First-principles data

Sc2CoRh [No. 123]
functional: r2SCAN
bulk resistivity times mean free path along the axis where the product is largest: 25.4 ×10⁻¹⁶ Ω m²